Computed values

formula; space group; system; theory; remark; result
Nd2O2(O2); C2/m, no. 12; absolute temperature 600 K; DFT-r2SCAN; -; "κph ∥ a 5.8 W/m·K; κph ∥ b 5.9 W/m·K; lattice thermal conductivity along the c axis 4.2 W/m·K"
TaMnB; P-62m, no. 189; -; DFT-r2SCAN; -; "average Bader charge of Ta 1.37 e; average Bader charge of Mn -0.05 e; average Bader charge of B -1.32 e"
Ti2Fe3Zn; P-3m1; (01-12) surface; DFT-r2SCAN; -; electron work function 3.47 eV
SrAlSi; I41md, no. 109; -; DFT-r2SCAN; -; "L* value 67; a* coordinate in CIELAB color space 3; CIE b* -2; CIELAB chroma C* 4"
NbMo3Se6Te2; P1, no. 1; P_{Se} defect (site 1 of 6), substituted fraction x = 1/12; r2SCAN+D3(BJ); -; "a-axis length 3.368 Å; b-axis lattice constant 5.880 Å; lattice parameter c 13.64 Å; average bond length at the dopant site (3 nearest neighbors) 2.412 Å; per-atom volume change ΔV/V0 -1.167 %"
Al2SnSe4; Cccm, no. 66; -; r2SCAN+rVV10; -; electron effective mass m* 0.61 mₑ
Li3Zn2SbO6; C2/m, no. 12; -; DFT-r2SCAN; -; "centre of the most intense infrared absorption band 324 cm^-1; absolute infrared intensity of the most intense band 1485 km/mol; total infrared absorption intensity 7254 km/mol; ωLO,max 682 cm^-1"
Bi2GaSe4Cl; C2/m, no. 12; -; r2SCAN+rVV10; -; "distance to the convex hull 49 meV per atom; crystal binding energy relative to isolated atoms 3.14 eV/atom; mass density 6.93 g/cm^3; E_form (SOC) -0.548 eV/atom"
LiGeSe2; P-1; S on Se's site, site 2i at 0.24 0.02 0.75, in the growth that favours it most; r2SCAN with HSE06 band edges; -; ΔEf(q = 0) with the Fermi energy at the VBM 0.12 eV
Cu2ZnSiS4; Pmn21; S vacancy, site 4b at 0.24 0.83 0.87, in the growth that favours it most; r2SCAN with HSE06 band edges; further charges may be stable; "ΔEf(q = +2) with the Fermi energy at the VBM 1.50 eV; ΔEf(q = +1) with the Fermi energy at the VBM 2.33 eV; ΔEf(q = 0) with the Fermi energy at the VBM 2.34 eV; ΔEf(q = -1) with the Fermi energy at the VBM 3.88 eV; ΔEf(q = -2) with the Fermi energy at the VBM 5.92 eV"
eta-AuSn4; Ccce; -; DFT-r2SCAN; -; density of electronic states at εF 0.43 per eV per atom
Th3P4-type Nd3Te4; -; -; r2SCAN+rVV10; metallic, and in good metals electrons carry most of the heat; "vl 3.49 km s⁻¹; S-wave velocity VS 1.64 km s⁻¹; average acoustic velocity 1.84 km s⁻¹; θ_Debye 175 K; theoretical minimum κL 0.38 W/m·K"
V2Mn2Co2GeSi; P-4m2; -; DFT-r2SCAN; -; "spontaneous magnetization 0.25 T; spin polarization ratio at the Fermi level 100 %"
Nd3TaO7; Cmcm; -; DFT-r2SCAN; -; energy separation between the two highest valence bands 0.03 eV
Sr2Au2Sn; C2/c; -; DFT-r2SCAN; -; "Sr-site Vzz 3.14 ×10²¹ V/m²; asymmetry parameter of the electric field gradient at Sr 0.45; Sr quadrupolar coupling constant CQ (absolute value) 23.1 MHz; highest pure quadrupole resonance frequency of strontium 3.79 MHz; Sn-site Vzz 8.22 ×10²¹ V/m²; asymmetry parameter of the electric field gradient at Sn 0.22"
Ba2Ag4SnGe3; P-4m2; -; DFT-r2SCAN; -; "shortest Ag–Ge distance 2.65 Å; shortest Ag–Sn distance 2.80 Å; shortest Ba–Ge distance 3.53 Å"